Calculated properties

Formula, Symmetry, System, Functional, Adsorption energy of the undissociated H₂O molecule with the r²SCAN meta-GGA [eV]
IrGe₂, "Fm3̄m, #225", (111) surface, DFT (r2SCAN), -0.16
ScPt₆Zn, "P4/mmm, #123", (112) surface, DFT (r2SCAN), -1.02